Calculated properties

[r2SCAN+U shifted to the HSE06 gap] SrNiF4 (strontium nickel fluoride) (No. 140): no(589 nm) = 1.51, refractive index for 589 nm light polarised parallel to the c-axis = 1.52